First-principles data

- LaPd6Si3 (space group No. 123): r2SCAN meta-GGA unit cell volume (Z = 1) 176.7 Å³
- Y2ScInN4 (space group No. 139): DFT (PBE) volume of the unit cell 218.0 Å³, number of atoms in the cell 16
- Tl3PS4 (space group No. 62): rev-vdW-DF2 unit cell volume 863.7 Å³, number of atoms in the cell 32, volume per atom 26.99 Å³
- DySnSbO6 (space group No. 149): r2SCAN meta-GGA cell volume 117.5 Å³, number of formula units Z 1
- TaNiPt (space group No. 107): r2SCAN meta-GGA cell volume V 87.60 Å³, number of formula units Z 2
- TiZr2N (space group No. 71): HSE06 hybrid DFT cell volume (8 atoms) 133.5 Å³
- InSeS (space group P21/c): DFT (PBEsol) volume of the unit cell (12 atoms) 307.3 Å³
- CdHgSe2 (space group No. 8): r2SCAN meta-GGA unit-cell volume 467.5 Å³, number of formula units Z 4
- LaAc3 (space group No. 221): DFT (PBE) volume of the unit cell (Z = 1) 173.1 Å³, volume per atom 43.28 Å³
- Ta3Nb3CN5 (space group No. 6): MACE-MPA-0 (machine-learned potential) unit cell volume 138.6 Å³, number of formula units Z 1
- double perovskite Sr2YTaO6: DFT (PBEsol) unit cell volume (Z = 2) 277.5 Å³, volume per atom 13.87 Å³
- Zr2PtPdGe2 (space group P-6m2): PET-OMAD-S (machine-learned potential) conventional cell volume 101.4 Å³, number of atoms in the cell 6
- wurtzite GaAs (space group No. 186): PBEsol+D3(BJ) unit cell volume (Z = 2) 90.04 Å³
- Ca2RuIrGaSi (space group Pmm2): PET-MAD-S 1.6 (machine-learned potential) volume of the conventional unit cell 125.7 Å³, number of atoms in the cell 6
- AlB5N3As3 (space group C2): PBE+D3(BJ) cell volume (Z = 2) 378.9 Å³, volume per atom 15.79 Å³
- Ca2PtH4 (space group No. 139): DFT (PBEsol) cell volume V 163.8 Å³, number of formula units Z 2
- 8H-ZnS (space group No. 186): Stillinger-Weber (force field) volume of the conventional unit cell (16 atoms) 316.0 Å³
- alpha-SnO (space group No. 129): PBE+D3(BJ) volume of the conventional unit cell (Z = 2) 69.94 Å³, volume per atom 17.49 Å³
- ZrMoNi2Ge4 (space group No. 99): BEEF-vdW volume of the unit cell 124.2 Å³, number of formula units Z 1, volume per atom 15.52 Å³
- ZrPdNiSn (space group F-43m): SevenNet-0 (machine-learned potential) unit-cell volume 275.6 Å³, number of atoms in the cell 16, volume per atom 17.23 Å³
- HfZr3Al4 (space group Cm): r2SCAN meta-GGA unit cell volume (16 atoms) 310.5 Å³
- Li6CSe (space group P-6m2): AM05 unit cell volume 107.9 Å³, number of atoms in the cell 8
- A15 V3Ge (space group No. 223): revPBE unit cell volume 109.8 Å³, number of atoms in the cell 8
- orthorhombic tridymite (SiO2) (space group C2221): rigid-ion Morse (force field) cell volume V (24 atoms) 364.3 Å³
- LaScO3 (space group No. 12): DFT (PBE) unit cell volume (20 atoms) 287.5 Å³, volume per atom 14.38 Å³
- Sn2Pb2SSe2Te (space group No. 25): DFT-LDA volume of the conventional unit cell 219.7 Å³, number of atoms in the cell 8, volume per atom 27.47 Å³
- Nb4CuSn (space group I422): DFT (PBEsol) unit-cell volume 209.7 Å³, number of atoms in the cell 12
- TaFe6Cd (space group P4/mmm): DFT (PBEsol) conventional cell volume (8 atoms) 101.7 Å³
- MoPAs (space group Cmc21): HSE06 hybrid DFT conventional cell volume (Z = 4) 185.6 Å³
- Zn6As2Se3 (space group I-4m2): r2SCAN+rVV10 unit-cell volume 466.0 Å³, number of atoms in the cell 22, volume per atom 21.18 Å³
- Nb4Ta3Mo2 (space group No. 164): r2SCAN+SOC cell volume 156.4 Å³, number of atoms in the cell 9
- PtZr3S6Se2 (space group No. 166): DFT (PBEsol) volume of the unit cell (hexagonal axes, Z = 3) 800.5 Å³